DFT results

| formula | symmetry | functional | result |
|---|---|---|---|
| Ga7B3 | #204 | r2SCAN | unit cell volume 1238 Å³; number of atoms in the cell 80 |
| TaZrC2 | I41/amd | PBEsol | unit cell volume (16 atoms) 187.6 Å³ |
| SnNaKS3 | #63 | r2SCAN+rVV10 | unit cell volume (24 atoms) 642.0 Å³ |
| TiCuRbN2 | #115 | PBEsol | unit cell volume 81.87 Å³; number of formula units Z 1; volume per atom 16.37 Å³ |